compound, symmetry, system, method, remark, result
PbUNbO6, P-31c, -, r²SCAN+U, -, effective mass of electrons in the (001) plane 7.0 m₀; electron effective mass along c 19 m₀
orthorhombic Ta4VRu3, Pmmm, -, DFT (r2SCAN), -, 44 component of the elastic stiffness tensor in Voigt notation 143 GPa; 55 component of the elastic stiffness tensor in Voigt notation 89.3 GPa; 66 component of the elastic stiffness tensor in Voigt notation 86.4 GPa
monoclinic SnTa2O6, C2/c, "N substitutional on O, site 8f at 0.22 0.06 0.35", hybrid DFT (HSE06), further charges may be stable, ε(0/−) − Ev 0.32 eV; Ec − ε(0/−) 2.71 eV
tetragonal Sr2Pd4As3, I-4m2, -, mBEEF, -, density of states within about 0.2 eV of the Fermi energy 0.357 states/eV per atom
orthorhombic AlCoCuNi, Pmmm, -, DFT (LDA), doubtful: it includes the strain energy of another functional's geometry, enthalpy of formation -0.30 eV per atom
monoclinic As2Se2S, C2/m, "S-on-Se antisite, site 4i at 0.27 0 0.33, in the growth that favours it most", r²SCAN+rVV10 with HSE06 band edges, -, formation energy E_f of the defect with charge +2 for a Fermi level at the top of the valence band 0.70 eV; formation energy E_f of the defect with charge 0 for a Fermi level at the top of the valence band 0.10 eV; formation energy E_f of the defect with charge -1 for a Fermi level at the top of the valence band 1.22 eV; formation energy E_f of the defect with charge -2 for a Fermi level at the top of the valence band 1.62 eV
monoclinic Ta3Al2Si4, C2, (13-1) surface plane, the study of adsorption in HSE06+D4 (starting from r²SCAN's structures), on one of two sides that nearly tie, adsorption energy ΔE_H calculated with HSE06+D4 -0.771 eV
hexagonal GdScH2Cl4, P-6m2, -, r²SCAN+rVV10, -, number of electrons in occupied 5d states per Gd atom 1.9; number of electrons in occupied 4f states per Gd atom 7.1; centre of gravity of the occupied Gd 4f states with respect to the top of the valence band -3.37 eV; number of electrons in occupied 3d states per Sc atom 1.6; number of electrons in occupied 1s states per H atom 1.2; centre of gravity of the occupied H 1s states with respect to the top of the valence band -2.40 eV
orthorhombic MgCd2ZnO4, Imma, -, GW (G0W0@r²SCAN), -, Z_VBM 0.76; spectral weight of the quasiparticle peak at the CBM 0.82
film of trigonal SrZn2As2(0001) on hexagonal MnTe(0001), -, -, r²SCAN+rVV10 with HSE06 band edges, -, hole barrier from the film into the substrate 0.72 eV; electron barrier from the substrate into the film 0.75 eV
monoclinic In2AlGaNAs3, Cm, -, DFT (LDA), -, mean atomic volume 21.1 A^3/atom
Na2CrPuS4, P2/m, -, DFT (r2SCAN), -, "bare plasma frequency ωpl 0.27 eV; rms Fermi velocity ⟨v_F²⟩^(1/2) 1.26 ×10⁵ m/s; ρλ 987 ×10⁻¹⁶ Ω m²; min. plasma freq. 0.04 eV; ωp,max 0.39 eV; resistivity–mean free path product along the best axis 506 ×10⁻¹⁶ Ω m²"
cubic Hf2IrRh, Fm-3m, on the lattice of Y2IrRh, HSEsol+SOC, -, calculated energy band gap 0.00 eV
monoclinic Ni3ZnB2, C2/m, "(100) surface plane, top layer Ni, then B", DFT (r2SCAN), -, mean in-plane tensile surface stress 2.6 N/m
monoclinic beryllium diphosphide (BeP2), P21/c, at 2.5 GPa, DFT (r2SCAN), -, mean atomic volume 15.8 A^3/atom
Pb2MgSSe2, Imm2, -, DFT-PBEsol, -, electron effective mass 0.20 m₀
orthorhombic CdZnO2, Pmn21, -, hybrid DFT (HSE06), -, calculated Eg (direct) 1.47 eV; calculated electronic band gap Eg with SOC included 1.45 eV
monoclinic AgCu2PdF8, C2/m, -, DFT (r2SCAN), -, F_vib including zero-point energy at 50 K 43 meV atom⁻¹; F_vib including zero-point energy at 100 K 40 meV atom⁻¹; F_vib including zero-point energy at 200 K 25 meV atom⁻¹; F_vib including zero-point energy at 298 K 0.0 meV atom⁻¹; F_vib including zero-point energy at 600 K -116 meV atom⁻¹; F_vib including zero-point energy at 1000 K -328 meV atom⁻¹
orthorhombic Sc5MgNi6, Immm, -, DFT (r2SCAN), -, "number of electrons in occupied 3d states per Sc atom 2.0; scandium 3d band centre (filled states only, Fermi level at zero) -2.19 eV; number of electrons in occupied 3d states per Ni atom 8.9; nickel 3d band centre (filled states only, Fermi level at zero) -2.02 eV"
rock-salt SrPo(100) covered by cubic TiC(100), -, -, r²SCAN+rVV10, -, closest atomic contact across the interface 2.86 Å; interface dipole potential 0.56 eV
melt-quenched amorphous 77Ta2O5-23Y2O3 (mol%), -, -, r²SCAN with HSE06's shift, a learned potential made the glass, calculated Tauc optical gap 4.765 eV; RI at 633 nm 2.091
Ba2CuF6, Cmce, -, DFT (r2SCAN), -, linear thermal expansion coefficient αa at 300 K -0.9 10⁻⁶/K; αb (300 K) 37.0 10⁻⁶/K; linear thermal expansion coefficient along the c axis at 300 K 41.0 10⁻⁶/K
monoclinic Rb3Np2VS6, C2/m, -, r²SCAN+rVV10, -, mean atomic volume 26.1 A^3/atom
cubic LiZnIn3Bi4, P-43m, (210) surface plane, r²SCAN+rVV10, -, surface formation energy 0.51 J/m²
orthorhombic H2Te2O3F4, Fdd2, -, r²SCAN+rVV10 shifted to the HSE06 gap, -, long-wavelength index of refraction 1.75; clamped-ion dielectric permittivity ε(∞) 3.06; real part of the complex refractive index at 589 nm 1.78; birefringence Δn at long wavelengths 0.075; birefringence at 589 nm 0.085; constringence 39
triclinic Ba2CuTeO6, P-1, "(111) surface plane, top layer Ba, then O, from the bulk band edges", DFT (r2SCAN), -, conduction band minimum below the vacuum level 3.02 eV
trigonal Ba3Sc2WO9, P-3m1, "(01-11) surface plane, top layer O, then Ba3O, from the bulk band edges", DFT (r2SCAN), -, surface ionization energy 3.82 eV
trigonal Ge2Sb2Se5, P-3m1, -, r²SCAN+rVV10, has imaginary modes; without LO-TO splitting, maximum zone-center phonon frequency (no LO-TO splitting) 210 1/cm
tetragonal Ag2GaBO4, I-4, "N substitutional on O, in equilibrium with the phases into which the crystal would decompose", r²SCAN with HSE06 band edges, -, formation energy E_f of the defect with charge -1 for a Fermi level at the top of the valence band 6.44 eV
cubic Na10SrSi12, I-43m, -, r²SCAN shifted to the HSE06 gap, -, long-wavelength index of refraction 3.37; clamped-ion dielectric permittivity ε(∞) 11.3; real part of the complex refractive index at 589 nm 4.17; direct-transition absorption onset at α = 1 × 10⁴ cm⁻¹ 1.52 eV; calculated absorption onset relative to the band gap 0.16 eV; direct-transition absorption onset at α = 10 × 10⁴ cm⁻¹ 1.80 eV
orthorhombic InNb2F11, Ibam, -, r²SCAN shifted to the HSE06 gap, -, long-wavelength index of refraction 1.64; clamped-ion dielectric permittivity ε(∞) 2.68; real part of the complex refractive index at 589 nm 1.68; birefringence Δn at long wavelengths 0.068; birefringence at 589 nm 0.089; constringence 16
amorphous W60Ir40, -, -, DFT (r2SCAN), a learned potential made the glass, isochoric specific heat capacity from harmonic phonons at 100 K 0.0974 kJ/(kg K); isochoric specific heat capacity from harmonic phonons at 150 K 0.115 kJ/(kg K); isochoric specific heat capacity from harmonic phonons at 200 K 0.122 kJ/(kg K); isochoric specific heat capacity from harmonic phonons at 250 K 0.126 kJ/(kg K); isochoric specific heat capacity from harmonic phonons at 300 K 0.128 kJ/(kg K); isochoric specific heat capacity from harmonic phonons at 400 K 0.130 kJ/(kg K)